- Cu interstitial at the abrupt Si(001)/SiO2 interface, 0.84 × 10¹⁴ atoms per square centimeter: r²SCAN (remark: a nearly equal site gives another shift; includes band bending; an idealized interface; this method failed its lab check) electron potential energy step due to the dopant, SiO2 side minus Si side -0.21 eV